Simulation summary

OFR2 gives Pd2AuTe6 [P-31m] a unit-cell volume of 221.4 Å³ and a number of formula units Z of 1. r2SCAN predicts that MnAl2VSe5 [Pm] has a unit-cell volume (18 atoms) of 415.4 Å³.